DFT results

We ran r2SCAN meta-GGA on La$_{4}$Sn (Imma) and found that its volume of the conventional unit cell (20 atoms) is 647.4 Å³ and its volume per atom is 32.37 Å³. When ZrS3 (P21/m) is calculated with revTPSS (remark: it relaxed far from the starting structure), the conventional cell volume (Z = 2) is 194.5 Å³.